Calculated properties

DFT-r2SCAN predicts that Te3SO12 (P-1, no. 2) has a conventional cell volume (Z = 2) of 398.1 Å³.

r²SCAN+rVV10 gives LiZr2(AsO4)3 (R-3c) a conventional cell volume (hexagonal axes, Z = 6) of 1605 Å³.

DFT-PBEsol predicts that NbMoRuNi (P-1, no. 2) has a conventional cell volume of 56.05 Å³ and a number of formula units Z of 1.

PET-OMAD-S (machine-learned potential) gives ScGaAl2N4 (P-42m, no. 111) a conventional cell volume of 92.81 Å³, a number of formula units Z of 1 and a volume per atom of 11.60 Å³.

DFT-r2SCAN predicts that TaAl3 (R-3m, no. 166) has a conventional cell volume (hexagonal axes) of 400.8 Å³, a number of formula units Z of 6 and a volume per atom of 16.70 Å³.

MACE-MPA-0 (machine-learned potential) gives Ti2Ta3Si4 (P21/c, no. 14) a conventional cell volume (Z = 2) of 285.1 Å³.

DFT (LDA) predicts that Ga3As2Bi (I-4m2) has a conventional cell volume of 302.7 Å³, a number of atoms in the cell of 12 and a volume per atom of 25.22 Å³.

DFT-r2SCAN gives Ba2SrZn2 (P4/mbm) a conventional cell volume (Z = 2) of 388.4 Å³ and a volume per atom of 38.84 Å³.

PET-OMat-S (machine-learned potential) predicts that TiZr2C2 (Immm, no. 71) has a conventional cell volume (10 atoms) of 144.4 Å³.

PBE+U predicts that Cs2Ni3TiF12 (R-3m, no. 166) has a conventional cell volume (hexagonal axes) of 877.5 Å³, a number of atoms in the cell of 54 and a volume per atom of 16.25 Å³.

r²SCAN+rVV10 predicts that CsKTl2Cl4 (I4mm, no. 107) has a conventional cell volume of 469.8 Å³, a number of formula units Z of 2 and a volume per atom of 29.36 Å³.

MACE-MPA-0 (machine-learned potential) gives Gd3TiO (P-4m2, no. 115) a conventional cell volume (5 atoms) of 112.8 Å³.

DFT-PBE predicts that Ta4Cu3Al3Si2 (Pm, no. 6) has a conventional cell volume of 172.1 Å³, a number of formula units Z of 1 and a volume per atom of 14.34 Å³.

r²SCAN+U gives FeSbO2F2 (C2/c, no. 15) a conventional cell volume (Z = 4) of 318.2 Å³.

DFT-r2SCAN gives VWCr (I4mm, no. 107) a conventional cell volume of 80.64 Å³ and a number of atoms in the cell of 6.

DFT-r2SCAN gives CdHg6SeTe2S4 (Cm) a conventional cell volume (28 atoms) of 808.1 Å³.